crystal	symmetry	theory	theoretical electronic band gap [eV]
cubic Ag1 Ba2 O6 Re1	Fm-3m, no. 225	HSE06	2.20